| Compound | Space group | Case | Method | Remark | Result |
|---|---|---|---|---|---|
| orthorhombic Cs$_{3}$S$_{4}$Ta | Pnma, no. 62 | - | r2SCAN+rVV10 | - | tantalum electric field gradient (V$_{zz}$) -3.54 ×10²¹ V/m²; η$_{Q}$(Ta) 0.73; absolute value of eQV_zz/h at the tantalum nucleus 271 MHz; highest Ta NQR frequency 54.8 MHz |
| La3Ru4Ge4 | I-43m | - | r²SCAN | - | 4s-projected electron count per Ge site in the occupied bands 1.3; DOS-weighted average of E − E$_{F}$ over occupied Ge 4s states -8.94 eV; 4p-projected electron count per Ge site in the occupied bands 2.7; DOS-weighted average of E − E$_{F}$ over occupied Ge 4p states -3.00 eV |
| orthorhombic EuInPd | Pnma, no. 62 | - | r²SCAN | - | absolute value of eQV_zz/h at the palladium nucleus 145 MHz; highest Pd NQR frequency 41.6 MHz; indium electric field gradient (V$_{zz}$) -8.30 ×10²¹ V/m²; η$_{Q}$(In) 0.08; absolute value of eQV_zz/h at the indium nucleus 155 MHz; highest In NQR frequency 25.8 MHz |
| Sc5HfAg4 | P4/mmm | - | r²SCAN | - | cell volume per atom 20.6 Å³ per atom |
| C7H4OCl2 | P21 | - | r2SCAN+rVV10 | - | 2p-projected electron count per C site in the occupied bands 2.7; mean energy of the filled carbon 2p states measured from the valence band edge -4.88 eV; 1s-projected electron count per H site in the occupied bands 0.7; mean energy of the filled hydrogen 1s states measured from the valence band edge -5.77 eV; 2p-projected electron count per O site in the occupied bands 4.6; mean energy of the filled oxygen 2p states measured from the valence band edge -3.33 eV |
| rhombohedral B$_{2}$Mg$_{3}$Ni$_{7}$ | R-3m, no. 166 | - | r²SCAN | - | hyperbolic bandwidth 0.00 eV; average interband ε₂ between 800 and 2500 nm 53 |
| orthorhombic Ge$_{2}$HfO$_{8}$Ti | Imm2, no. 44 | (001) plane strained biaxially by -0.75% | HSE12s | - | computed minimum direct band gap 3.867 eV |
| monoclinic Ba$_{12}$Pt$_{5}$Rh | C2/m, no. 12 | - | r2SCAN+rVV10 | - | formation energy -0.59 eV per atom |
| Hf5Al3C | P63/mcm | - | r²SCAN | - | bare plasma frequency ω$_{pl}$ 3.22 eV; Fermi-surface rms average of v$_{F}$ 3.33 ×10⁵ m/s; interconnect figure of merit ρλ 16.9 ×10⁻¹⁶ Ω m²; ħω_p,min 2.29 eV; maximum plasma frequency 4.55 eV; ρ$_{0λ}$ along the best axis 8.93 ×10⁻¹⁶ Ω m² |
| CaSi on Ga2AsSb(001) | - | - | r2SCAN with HSE06 band edges | this method failed a lab check: a barrier's change between two contacts on one III–V crystal; this method failed a lab check: a barrier's change between two nitrides or other such compounds on Si or Ge | E$_{c}$ − E$_{F}$ at the interface -0.134 eV; E$_{F}$ − E$_{v}$ at the interface 0.546 eV |
| orthorhombic Hf$_{3}$In$_{6}$Rh$_{4}$Sc$_{3}$ | Amm2, no. 38 | - | PET-OMat-S (machine-learned potential) | - | cell volume per atom 20.0 Å³ per atom |
| tetragonal CdLaMg$_{4}$ | P4/mmm, no. 123 | - | OFR2 | - | average DOS within approximately ±0.2 eV of the Fermi level 0.485 states/eV per atom |
| Lu$_{5}$Si$_{3}$ on top of SiGe(001) | - | - | r²SCAN | - | areal energy density of the interface 0.616 J/m² |
| rhombohedral K$_{2}$Na$_{2}$O$_{12}$Ta$_{3}$W | R3m, no. 160 | - | r²SCAN | - | intrinsic resistivity at 300 K 39.0 micro-ohm cm |
| YMgAu2Al2 | P-3m1 | - | r²SCAN | - | CIELAB lightness L* 72; redness (a*) 10; color parameter b* -5; CIELAB chroma 11 |
| orthorhombic BiCa$_{2}$MnO$_{6}$ | Cmc2$_{1}$, no. 36 | T = 600 K | r2SCAN+U | - | lattice thermal conductivity 1.2 W/mK; lattice thermal conductivity without isotope scattering 1.2 W/mK; lattice thermal conductivity including grain-boundary scattering (100 nm grains) 1.1 W/mK; lattice thermal diffusivity 0.46 mm²/s; isochoric volumetric heat capacity 2.66 MJ/(m³ K); anharmonic phonon linewidth as a percentage of phonon frequency (weighted by heat capacity) 7.6 |
| orthorhombic Ag(NH$_{3}$)$_{2}$F·2NH$_{3}$ | Pnna, no. 52 | - | r2SCAN+rVV10 | - | formation energy -0.50 eV per atom |
| orthorhombic AuInNiPd | Pmmm, no. 47 | - | r²SCAN | metallic, and in good metals electrons carry most of the heat | Wiedemann–Franz electronic thermal conductivity at room temperature 65 W/mK; B/G ratio 2.66; longitudinal acoustic velocity 4.33 km s⁻¹; transverse acoustic velocity 2.17 km s⁻¹; average sound velocity 2.43 km s⁻¹; Debye temperature 290 K; glass limit of κ$_{lat}$ 0.77 W/mK |
| monoclinic CrFeO$_{6}$Sr$_{4}$ | C2/m, no. 12 | -1.6% strain applied along the [001] axis | GGA-PBEsol | - | net magnetization 0.13 μ_B/atom |
| InAl2N3 | P3m1 | at 4.5 GPa | PET-OMAD-S (machine-learned potential) | - | cell volume per atom 11.8 Å³ per atom |
| hexagonal InGaO3 | P63/mmc | - | r²SCAN | - | second-order elastic constant C$_{11}$ 298 GPa; second-order elastic constant C$_{12}$ 162 GPa; second-order elastic constant C$_{13}$ 141 GPa; second-order elastic constant C$_{33}$ 297 GPa; second-order elastic constant C$_{44}$ 102 GPa |
| hexagonal AsHfSbZr | P6$_{3}$mc, no. 186 | - | GGA-PBEsol | - | computed band gap 0.00 eV |
| orthorhombic Se$_{3}$Zr | Cmcm, no. 63 | electrons in the conduction band | r2SCAN+SOC | The undoped crystal's own electrons and holes change the coefficient by 10 μV/K or more up to 10¹⁸ per cm³ at 600 K and up to 10¹⁹ at 900 K, and the second set's often at heavier doping and lower temperature too. Those values hang on the gap, and on giving electrons and holes the same relaxation time. r2SCAN usually makes a gap too narrow | maximum power factor per unit relaxation time (PF/τ) at room temperature 22 ×10¹⁰ W/(m K² s); maximum power factor per unit relaxation time (PF/τ) at 600 K 53 ×10¹⁰ W/(m K² s); maximum power factor per unit relaxation time (PF/τ) at 900 K 100 ×10¹⁰ W/(m K² s) |
| Cu8Si | I4/mmm | (100) surface, 7.5 Å film | GGA-PBEsol | - | surface energy 1.80 J/m² |
| rhombohedral Fe$_{3}$GeHf$_{2}$ | R-3m, no. 166 | - | r²SCAN | - | average Bader charge of Hf 1.32 e; average Bader charge of Fe -0.57 e; average Bader charge of Ge -0.93 e |
| rhombohedral CrRbSe$_{2}$ | R-3m, no. 166 | spin spiral, turn angle 90° | PBEsol+U | - | net magnetization 0.00 μ_B/atom |
| B20 RhSi | P213 | gap: HSE06, wavelength: 365, period: 100, width: 30, height: 150 | Meep, on PBEsol | - | extinction ratio of the wire-grid polariser at a wavelength of 365 nm 31.3 dB; TM transmittance of the wire-grid polarizer at 365 nm 65 % |
| monoclinic NSc$_{4}$ | P2/m, no. 10 | - | r²SCAN | the magnetic order is undecided | net magnetization 0.30 μ_B/atom |
| antimony trisulfide (101) covered by PtCoO$_{2}$(0001) | - | - | r2SCAN+rVV10 | this method failed a lab check: work of separation | work of separation (WoS) 3.11 J/m² |
| tetragonal AsBiCa$_{4}$O | I4mm, no. 107 | - | r²SCAN | signs depend on the cell's orientation | frequency-doubling coefficient d$_{33}$ 7.33 pm/V; frequency-doubling coefficient d$_{31}$ -3.93 pm/V |
| rhombohedral As$_{2}$CdK$_{4}$ | R-3m, no. 166 | - | LAK | - | effective mass of electrons 0.26 mₑ |
| rhombohedral Cd$_{2}$S$_{7}$Zn$_{5}$ | R3m, no. 160 | - | GGA-PBEsol | - | formation energy -0.73 eV per atom |